Within DFT (r2SCAN), SrCrCoP₂ in No. 119 is found to have a (ρλ)_max (worst transport axis) of 33.4 ×10⁻¹⁶ Ω m².